1. InTaSe₂ (space group P6̄m2, hexagonal): r2SCAN meta-GGA volume of the unit cell (4 atoms) 91.00 Å³, volume per atom 22.75 Å³
2. In₄Se₃S (space group Pm3̄m, cubic): PET-OMat-S (machine-learned potential) volume of the unit cell 202.5 Å³, number of formula units Z 1